DFT results

Our DFT code (r2SCAN) predicts that GaSb grown in a hydrogen ambient (10^−4 bar, 415 °C, anion share 0.55) with Zn at a doping level of 10^19.26 cm⁻³ and given a post-growth anneal at 350 °C (remark: an upper limit) has a log10 of the compensating charge density in e/cm³ of 12.
VASP (PBEsol) gives boron-doped Si–10% Ge alloy grown at 800 °C with a dopant concentration of 10^19.25 cm⁻³ (remark: an upper limit) a log10 of the compensating charge density in e/cm³ of 12.
Our DFT code (r2SCAN) gives sodium-doped CuGaO₂ containing 35 mol% CuScO₂, with a dopant concentration of 10^17.7 cm⁻³, after growth in 10^0 bar of hydrogen at 650 °C, copper share 0.6 and anion share 0.5 followed by annealing at 500 °C (remark: hydrogen from H2 or its compound with the anion, whichever gives it the lower chemical potential) a log10 of the compensating charge density in e/cm³ of 12.9.
Our DFT code (r2SCAN) gives GaP, doped with 10^17.6 cm⁻³ Zn, grown at 1000 °C with anion share 0.3 and 10^−2 bar of hydrogen, annealed at 500 °C (remark: an upper limit) a log10 of the compensating charge density in e/cm³ of 12.
HSE06 defect energies in mass action predicts that the 4H polytype of SiC containing 10^17.8 Al dopant atoms/cm³ after 1450 °C growth in a 10^−1 bar hydrogen ambient with anion share 1 followed by annealing at 1200 °C (remark: hydrogen from H2 or its compound with the anion, whichever gives it the lower chemical potential; an upper limit) has a log10 of the compensating charge density in e/cm³ of 12.
Our DFT code (r2SCAN) predicts that 4H-SiC grown at T = 1500 °C with anion share 0.8 and doped with Al to 10^18.7 cm^-3 (remark: an upper limit) has a log10 of the compensating charge density in e/cm³ of 12.
VASP (PBEsol with hybrid band edges) predicts that as-grown Ge:Ga (Ga concentration 10^19.35 cm⁻³, growth at 800 °C) (remark: an upper limit) has a log10 of the compensating charge density in e/cm³ of 12.